Simulation summary

| Crystal | Symmetry | Functional | Result |
|---|---|---|---|
| RbOsO4 | I41/a | r2SCAN | electron occupation of the 4p subshell per rubidium atom 6.0; occupied Rb 4p band center relative to the valence band maximum -10.47 eV; electron occupation of the 5d subshell per osmium atom 4.8; occupied Os 5d band center relative to the valence band maximum -7.27 eV; electron occupation of the 2p subshell per oxygen atom 4.7; occupied O 2p band center relative to the valence band maximum -4.77 eV |
| Na2Pb2MgO6 | C2/m | r2SCAN | electron occupation of the 6s subshell per lead atom 0.9; occupied Pb 6s band center relative to the valence band maximum -6.36 eV; electron occupation of the 6p subshell per lead atom 0.9; occupied Pb 6p band center relative to the valence band maximum -2.81 eV; electron occupation of the 2p subshell per oxygen atom 5.0; occupied O 2p band center relative to the valence band maximum -1.41 eV |